Computed values

We ran r²SCAN on intermetallic ScTiSn (P4/nmm) and found that its bulk elastic modulus is 87 GPa. When NaTaBr$_6$ (sodium tantalum bromide) (R$\bar{3}$) is calculated with r2SCAN+rVV10, the volume per atom is 29.8 Å3/atom. We ran r2SCAN+rVV10 with HSE06 band edges on the C vacancy in C$_6$H$_6$N$_4$O$_3$Pb (P$\bar{1}$) (2i site, fractional coordinates 0.16, 0.91, 0.64, in equilibrium with the competing phases the host would decompose into) (remark: Its formation energy is below zero at every Fermi level, so either the crystal takes up this defect in bulk, or a competing phase that would limit it isn't listed) and found that its formation energy E$_f$ of the defect with charge 0 for a Fermi level at the top of the valence band is -0.25 eV and its formation energy E$_f$ of the defect with charge -2 for a Fermi level at the top of the valence band is 7.83 eV. We ran r²SCAN on the neutral In vacancy in intermetallic Mg$_4$Pd$_3$In (P4/mmm) (pure-element reservoirs, 32-atom supercell) (remark: doubtful) and found that its ΔE$_f$ is 0.53 eV. We ran r²SCAN on Ni2Ge (P63/mmc) and found that its Ni 3d partial density of states at the Fermi level per eV per Ni atom is 0.68, its Ge 4s partial density of states at the Fermi level per eV per Ge atom is 0.038 and its Ge 4p partial density of states at the Fermi level per eV per Ge atom is 0.31. We ran r2SCAN+rVV10 on intermetallic SrCa$_3$Pd$_2$ (C2/m) and found that its modulus of rigidity (G) is 13.7 GPa, its Young's modulus of elasticity is 35.3 GPa, its negative ratio of transverse to axial strain is 0.29, its ρ is 3.68 g/cc, its bulk modulus B is 27.4 GPa and its universal anisotropic index is 0.60. When silver sesquioxide (Fdd2) is calculated with Boltzmann equation in r2SCAN, the relative coherence contribution to the lattice thermal conductivity at 300 K (BTE, r2SCAN) is 1.60 %, the ratio of κ$_L$ in the most conductive direction to that in the least conductive at 300 K (Boltzmann transport, r²SCAN) is 2.59, the 300 K lattice thermal conductivity (LTC) in the lowest-κ direction from r2SCAN Boltzmann transport calculations is 12.98 W/(m K), the average relative linewidth ⟨Γ/ω⟩ at 300 K from the r2SCAN phonon Boltzmann equation is 0.54 %, the mean κ$_{lat}$ at T = 300 K obtained by solving the phonon Boltzmann equation with r2SCAN force constants is 23.58 W/(m K) and the r²SCAN κ$_l$,avg at T = 300 K and grain size d = 20 nm is 5.4 W/(m K). When In1 S4 Sb1 (P2/m) is calculated with rVV10, the volume per atom is 23.4 Å3/atom. When SrV4O10 (Cm) is calculated with HSE, the calculated E$_g$^dir is 1.69 eV. We ran r2SCAN+rVV10 on TaMoS$_4$ (tantalum molybdenum sulfide) (Pm) and found that its mean Bader basin volume V$_{Bader}$ of Ta is 12.1 Å³, its mean Bader basin volume V$_{Bader}$ of Mo is 12.9 Å³ and its mean Bader basin volume V$_{Bader}$ of S is 21.8 Å³. When intermetallic V$_2$RhAu (P4/mmm) is calculated with r²SCAN (remark: The state that began with all its spins parallel has lost its moments, and lies 62 meV per spin above this order in r2SCAN, which is far less than parallel spins do in the model. So its spins don't follow the model, and none of these values can be relied on), the T$_{ord}$ (mean field) is 575 K, the paramagnetic Curie–Weiss temperature is -1190 K and the width of the magnon spectrum is 261 meV. We ran r2SCAN+rVV10 on the (503) surface plane of Ag$_3$Bi$_4$O$_{12}$ (silver bismuth oxide) (Im$\bar{3}$) and found that its γ$_{surf}$ is 1.07 J m-2.